DFT results

crystal, symmetry, theory, remark, result
YCo2NiB, P4/mmm, PET-OMat-S (machine-learned potential), -, unit cell volume (Z = 1) 62.27 Å³; volume per atom 12.45 Å³
Fe6CoPt, P4/mmm, PBEsol, -, unit cell volume 94.16 Å³; number of formula units Z 1
YbPdPt4, Cmmm, r²SCAN, -, unit cell volume (12 atoms) 214.3 Å³
TiCo2Ta, P4/mmm, EAM (force field), not the ground state, unit cell volume 56.53 Å³; number of formula units Z 1
Mg3MnO4, Pm-3m, MACE-MPA-0 (machine-learned potential), -, unit cell volume (Z = 1) 82.20 Å³; volume per atom 10.27 Å³
Ti3Zr3VBi2, P-62m, HSE12, -, unit cell volume (9 atoms) 185.7 Å³; volume per atom 20.63 Å³
cobalt arsenate, Amm2, r2SCAN+U, -, unit cell volume (26 atoms) 302.6 Å³
Y3Pt4Ga4, Immm, PBE, -, unit cell volume (22 atoms) 425.3 Å³
MgPb4S2Se3, R3m, r2SCAN+rVV10, -, unit cell volume (hexagonal axes) 782.8 Å³; number of atoms in the cell 30
Zr2CN, P4/mmm, r²SCAN, -, unit cell volume 50.21 Å³; number of formula units Z 1
fangite (Tl3AsS4), -, rVV10, -, unit cell volume 905.3 Å³; number of atoms in the cell 32
cadmium gallate, Cc, PBE, -, unit cell volume (Z = 4) 394.7 Å³
hcp copper, P63/mmc, PBE, -, unit cell volume (2 atoms) 24.04 Å³; volume per atom 12.02 Å³
LiMnPd2, Fm-3m, r²SCAN, -, unit cell volume (Z = 4) 225.9 Å³; volume per atom 14.12 Å³
InGa2Al, R-3m, PBEsol, -, unit cell volume (hexagonal axes) 234.0 Å³; number of formula units Z 3
copper gallium sulfide, P4/mmm, LDA, -, unit cell volume (4 atoms) 59.84 Å³
SnSi5, P3m1, PBE, -, unit cell volume 136.6 Å³; number of atoms in the cell 6; volume per atom 22.76 Å³
Mg4SnTe2Se3, Cm, PBEsol, -, unit cell volume 596.6 Å³; number of atoms in the cell 20
Cu25Al7, Fm-3m, r²SCAN, -, unit cell volume (128 atoms) 1537 Å³; volume per atom 12.01 Å³
Ca2ScAsO6, Fm-3m, HSE06, -, unit cell volume 455.5 Å³; number of atoms in the cell 40
Ag7In, Fmmm, rMS-RPBEl, -, unit cell volume (32 atoms) 568.7 Å³
GaAlP2, R3m, GFN1-xTB (tight binding), -, unit cell volume (hexagonal axes) 262.9 Å³; number of formula units Z 3
TaAuCoCd, I-4m2, PBEsol, -, unit cell volume (8 atoms) 126.1 Å³
FeRuB2, Imm2, PBEsol, -, unit cell volume 73.89 Å³; number of atoms in the cell 8; volume per atom 9.236 Å³